DFT results

| Compound | Symmetry | Case | Method | Energy of formation [eV/atom] | experiment |
|---|---|---|---|---|---|
| NiZnTl2F6 | P4/mmm, #123 | - | r2SCAN+U | -2.27 | - |
| RaTiF6 | F-43m | - | PBEsol | -3.60 | - |
| GaCuAuMg | F-43m, #216 | - | revTPSS | -0.26 | - |
| WK3S4 | I-43m, #217 | - | PBEsol | -0.95 | - |
| Be4Mg2La3P3N12 | C2, #5 | - | HSE06 | -1.12 | - |
| Hf3Sc5C8 | R-3m, #166 | - | PBEsol | -0.54 | - |
| Pb6Rh3Ba | Cmcm, #63 | - | r²SCAN | -0.33 | - |
| TiP (titanium monophosphide) | P63/mmc, #194 | - | PBEsol | -1.28 | formation enthalpy -283 kJ/mol, or -1.47 eV/atom (hexagonal, 298 K) |
| RuSn2Se6 | C2/m, #12 | no spin | r2SCAN+rVV10 | -0.23 | - |
| BiZn2Y5 | I4/mcm, #140 | - | r²SCAN | -0.51 | - |
| RhSrO3 | Pnma, #62 | - | PBEsol | -1.73 | - |
| Sn2Cd2As3P | C2, #5 | - | HSE06 | -0.18 | - |